{"formula": "orthorhombic Ag2FeY5", "sg": "Pbam", "xc": "r2SCAN meta-GGA", "critical temperature for antiferromagnetic order [K]": 50, "magnetic ordering temperature in the mean-field approximation [K]": 75, "paramagnetic Curie–Weiss temperature [K]": 0.45, "width of the magnon spectrum [meV]": 28, "minimum spin-wave velocity [km s⁻¹]": 4.0}
{"formula": "Ag3SbS4", "sg": "Pmn21", "case": "interstitial N", "xc": "the study of a defect (r2SCAN, against HSE06's band edges)", "mid-gap defect formation energy in the most favourable chemical-potential limit [eV]": 3.48, "midgap interstitial formation energy E_form relative to the elemental phase [eV]": 2.45}